DFT results

r²SCAN predicts that K2Na2OCl2 (space group I4/mmm) has a cell volume V (Z = 2) of 367.7 Å³.

DFT-LDA gives In3PAsBi (space group Imm2) a cell volume V of 352.7 Å³ and a number of atoms in the cell of 12.

PET-OMat-S (machine-learned potential) gives PdCuSn (space group P4/nmm) a cell volume V of 103.2 Å³, a number of atoms in the cell of 6 and a volume per atom of 17.19 Å³.

PET-OMat-S (machine-learned potential) predicts that Y2PN (space group P4/mmm) has a unit cell volume (4 atoms) of 76.32 Å³ and a volume per atom of 19.08 Å³.